Simulation summary

Compound & Symmetry & Case & Functional & Cubic force at classical thermal amplitudes (% of harmonic) & Four-phonon share of heat-carrying phonon scattering in per cent & Percentage of κ_lat carried by phonon coherences \\
\hline
Bi4Pt3Ce3 & I-43d, No. 220 & temp. 300 K & r²SCAN+rVV10 & 23 & 5 & 12 \\
PtCaTeO6 & P312, No. 149 & temp. 300 K & r²SCAN & 13 & 4 & 1 \\
Al3CuSe5 & P1, No. 1 & temp. 300 K & r²SCAN & 18 & 9 & 2 \\
MgAs2 & I4122, No. 98 & temp. 600 K & r²SCAN & 25 & 15 & 4 \\
Bi2O3 & P-421c & at 300 K & r²SCAN & 16 & 16 & 31 \\
BaSr3Sb2O & I4mm & at 600 K & r²SCAN+rVV10 & 24 & 15 & 10 \\
BaSr2CaSb2O & I4mm & at 600 K & r²SCAN+rVV10 & 24 & 16 & 14 \\
BaVSi2O7 & Cmcm & at 600 K & r²SCAN+U & 20 & 18 & 17 \\